First-principles data

Task: estimate the r2SCAN result for Pt2MgSc2 [P4/mbm].
Answer: average volume per atom 19.0 Å3/atom

Task: estimate the r2SCAN+rVV10 result for LuOH [R-3m].
Answer: orientationally averaged effective hole mass (harmonic average) 0.815 m_0

Q: What does PBEsol give for Pd3Mg [I4/mmm] (remark: doubtful: the average over energy may be far from the value at the Fermi level itself, and can even change the other way)?
A: The density of states within about 0.2 eV of the Fermi energy is 0.710 states/eV per atom.

Q: What does r2SCAN+rVV10 with HSE06 band edges give for La on Hg's site in MgHg3Te4 [P-43m] (in the growth that favours it most)?
A: The formation energy in the +1 charge state with the Fermi level at the valence band maximum is 0.79 eV and the formation energy in the 0 charge state with the Fermi level at the valence band maximum is 1.55 eV.

Q: What does r2SCAN+rVV10 give for hexagonal Ti3AlC2(0001) on top of orthorhombic LaYO3(110) (remark: this method failed a lab check: work of separation)?
A: The work of separation is 2.26 J m⁻².

Q: What does r2SCAN+rVV10 give for Si2H6S [Pbcn]?
A: The ⟨q_Bader⟩(Si) is 2.73 e, the ⟨q_Bader⟩(H) is -0.68 e and the ⟨q_Bader⟩(S) is -1.41 e.

Q: What does r2SCAN+rVV10 give for Fe-57 Moessbauer spectrometry of C32H30Fe2N4O2 [P-1]?
A: The Fe isomer shift relative to α-Fe is 0.41 mm/s, the iron quadrupole splitting Δ is 1.91 mm/s, the zz component of the Fe electric-field-gradient tensor in its principal axis system is 11.5 ×10²¹ V/m² and the asymmetry parameter η of the Fe EFG tensor is 0.04.

Task: estimate the r2SCAN result for ordered GeTe0.5S0.5 [P21/m].
Answer: effective mass of conduction electrons along a direction inclined 10° to the reciprocal lattice vector a* 0.14 m_0, electron effective mass me* along the b direction 1.1 m_0 and electron effective mass me* at 10° from c 1.5 m_0

Q: What does r2SCAN give for Ge5F12 [P21/c]?
A: The non-SOC r2SCAN band gap is 4.99 eV.

Q: What does GFN1-xTB (tight binding) give for ordered Ge0.25Si0.75 [R-3] (uniaxial strain ε = -0.5% along [0001])?
A: The average volume per atom is 20.7 Å3/atom.

Q: What does r2SCAN give for Na3ScB2O6 [P21/c]?
A: The shortest B–O bond length is 1.37 Å, the shortest Sc–O bond length is 2.08 Å and the shortest Na–O bond length is 2.34 Å.

Q: What does r2SCAN+rVV10 give for Ta2MgN4 [Cmcm]?
A: The ρ_calc is 9.51 g/cm^3, the E_hull (compound itself excluded from the hull) is 78 meV per atom and the crystal binding energy relative to isolated atoms is 6.65 eV atom⁻¹.

Task: estimate the r2SCAN result for Ge substituting for Al (site 4 of 6) in RhCo2Ni3Al6 [P4mm] (1 in 24).
Answer: density of states within about 0.4 eV of the Fermi energy 0.393 states/eV per atom, spin polarization near the Fermi level 8.14 % and largest atomic spin magnetic moment 0.701 μ_B

Q: What does r2SCAN give for AgPdLa6 [I4/mmm]?
A: The elastic tensor component C11 is 49.9 GPa, the elastic tensor component C12 is 30.4 GPa, the elastic tensor component C13 is 26.6 GPa, the elastic tensor component C33 is 49.1 GPa, the elastic tensor component C44 is 19.4 GPa and the elastic tensor component C66 is 21.9 GPa.

Task: estimate the r2SCAN result for Os7Lu4Ge6 [Im-3m] (remark: metallic, and in good metals electrons carry most of the heat).
Answer: Pugh's ductility index (B/G) 1.98, vl 4.64 km s⁻¹, shear sound velocity 2.55 km s⁻¹, average sound speed v_avg 2.84 km s⁻¹, Debye temperature θD 332 K and κL,min 0.84 W/(m·K)

Q: What does r2SCAN give for BiCoTi [F-43m]?
A: The lattice parameter a is 5.989 Å, the ρ_calc is 9.765 g/cm^3 and the mean nearest-neighbor separation is 2.593 Å.

Q: What does r2SCAN+U give for NbCe3O6Cl3 [P63/m]?
A: The K0 is 100 GPa.

Q: What does r2SCAN+rVV10 shifted to the HSE06 gap give for HfCa2Se4 [Pbam]?
A: The real part of the refractive index for E ∥ a at 589 nm is 2.82, the nb(589 nm) is 2.79 and the RI at 589 nm (along c) is 3.18.

Task: estimate the r2SCAN result for Ni2SiAs [Pbca].
Answer: per-atom electron population of the occupied As(4p) states 3.6 and arsenic 4p band centre (filled states only, Fermi level at zero) -4.29 eV

Q: What does r2SCAN+rVV10 shifted to the HSE06 gap give for Pu2LiCsS4 [Cmcm]?
A: The long-wavelength refractive index is 2.41, the high-frequency dielectric constant is 5.79 and the real refractive index (589 nm) is 2.38.

Q: What does r2SCAN+rVV10 with HSE06 band edges give for P42/nmc Zn3P2(100) on R-3 CaSnO3(10-14)?
A: The valence band offset of Zn3P2 with respect to CaSnO3 is 3.33 eV and the conduction band offset of Zn3P2 with respect to CaSnO3 is -0.30 eV.

Task: estimate the mTASK result for GaYBr6 [Fm-3m].
Answer: calculated E_gap 2.28 eV

Q: What does r2SCAN+rVV10 give for Mo(110)/Ta-terminated ε-TaN-structured TaN(0001)?
A: The work of separation is 5.88 J m⁻², the min(W_sep, 2γ_metal) is 5.88 J m⁻², the contact angle θ is 42 deg and the interfacial separation is 2.24 Å.

Task: estimate the HSE06 result for Sc3InN4 [P4/mmm] (+1.5% uniaxial strain along [001], other dimensions held).
Answer: calculated E_gap 1.41 eV

Task: estimate the r2SCAN result for Th2Zn17-type Al2Fe15Sm2.
Answer: worst-axis ρ0λ 20.5 ×10⁻¹⁶ Ω m² and current spin polarization 64 %

Task: estimate the r2SCAN+rVV10 result for C2H6N4O [P21/c].
Answer: elastic tensor component C44 13.0 GPa, elastic tensor component C55 11.7 GPa, elastic tensor component C66 6.9 GPa, elastic tensor component C15 3.5 GPa, elastic tensor component C25 6.0 GPa and elastic tensor component C35 12.4 GPa

Task: estimate the r2SCAN+rVV10 result for GeTaF7 [P21] (remark: without LO-TO splitting).
Answer: highest-frequency Γ mode without LO–TO splitting 695 1/cm

Task: estimate the r2SCAN result for Ni2Ca2Si [Immm].
Answer: worst-axis ρ0λ 83.7 ×10⁻¹⁶ Ω m²

Q: What does r2SCAN give for Tb3Ni6Ga2 [Im-3m]?
A: The ⟨q_Bader⟩(Tb) is 1.28 e, the ⟨q_Bader⟩(Ni) is -0.53 e and the ⟨q_Bader⟩(Ga) is -0.30 e.

Q: What does r2SCAN+rVV10 give for RhO2F4 [P-1]?
A: The valence-band separation Ev1 − Ev2 within the VBM spin channel is 0.03 eV.

Q: What does r2SCAN give for the (10-12) surface of Ti2GaN [P63/mmc]?
A: The surface energy γ is 2.15 J m⁻².

Q: What does r2SCAN give for Au2MnZr [P4/nmm]?
A: The formation enthalpy is -0.49 eV atom⁻¹.